Simulation summary

Formula & Space group & System & Functional & Remark & Result \\
\hline
L10 CuAu & - & -0.8% axial strain in the [001] direction & HSE06 & doubtful: the k-mesh, or the interpolation on it, may be too coarse & E_strained − E_unstrained 0.478 meV/atom; longitudinal stress in uniaxial tension (+) or compression (−) -0.847 GPa \\
P63/mmc V2AlC(0001) on Pnma CuSbS2(001) & - & - & r²SCAN+rVV10 & this method failed a lab check: work of separation & work of separation (WoS) 3.42 J/m² \\
CaNiPd3O8 & R-3m & - & r²SCAN+U & - & Curie–Weiss θ -10 K \\
AuSiP & R3m, #160 & electrons as charge carriers & r²SCAN with spin–orbit coupling & The undoped crystal's own electrons and holes change the coefficient by 10 μV/K or more up to 10¹⁸ per cm³ at 900 K, and the second set's often at heavier doping and lower temperature too. Those values hang on the gap, and on giving electrons and holes the same relaxation time. r2SCAN usually makes a gap too narrow. HSE06 gives these bands a gap of 1.34 eV & (S²σ/τ)_max at T = 300 K subject to abs(S) ≥ 100 μV/K 9.4 ×10¹⁰ W/(m K² s) \\